Calculated properties

1. TiNbO4 (space group Cm): r²SCAN+U shear modulus of elasticity 95.9 GPa, E 251 GPa, Poisson's coefficient ν 0.31, theoretical density 5.05 g/cm^3, bulk modulus under hydrostatic loading 216 GPa, universal anisotropy index A^U 0.91
2. La2BiTe (space group I4_1/amd, no. 141), temperature: 1200: PET-MAD, by classical dynamics linear thermal expansivity α averaged over 300–1200 K in MD with a foundation potential 13.8 ppm/°C
3. Na2ZnO2 (space group P2_1/c, no. 14): HSE06 mean atomic volume 13 Å^3/atom
4. Tl5Y3S12 (space group C2/m, no. 12): r2SCAN theoretical bandgap 0.5 eV
5. Sr4PbSe5 (space group I4/m, no. 87): r²SCAN + SOC hole-band spin splitting 0.00 meV, linear spin-splitting coefficient for holes 0.00 eV Å, conduction band spin-splitting energy 0.00 meV, CB spin-splitting coefficient α 0.00 eV Å
6. MgPd4Zn4 (space group I4/mmm): r2SCAN E_f -0.5 eV per atom
7. rubidium hexachlorotellurate(IV) (space group I4/m, no. 87): LDA E_f -1.5 eV per atom [measured: Rb2TeCl6 (Fm-3m): formation enthalpy -1237 kJ/mol (single crystal, 298 K)]
8. ErIrSi3 (space group I4mm, no. 107): PBEsol+U total magnetic moment per atom 0.5 Bohr magnetons per atom
9. SrZnC2O6 (space group R-3, no. 148): HSE06 theoretical direct band gap 6.754 eV, hole effective mass m_h* harmonically averaged over directions 2.784 m0
10. α-BIBO (space group C2, no. 5): r2SCAN F_vib(50 K) 112 meV/atom, F_vib(100 K) 111 meV/atom, F_vib(200 K) 103 meV/atom, F_vib(298 K) 90 meV/atom, F_vib(600 K) 24 meV/atom, F_vib(1000 K) -112 meV/atom
11. Na4Pm3TbS8 (space group R-3m): r²SCAN shifted to the HSE06 gap index of refraction at 589 nm for light polarized perpendicular to the c-axis 2.40, refractive index for 589 nm light polarised parallel to the c-axis 2.25
12. Ba3Mg4Ag2 (space group C2/m, no. 12): r2SCAN V_zz(Ag) 5.80 ×10²¹ V/m², asymmetry parameter of the electric field gradient at Ag 0.73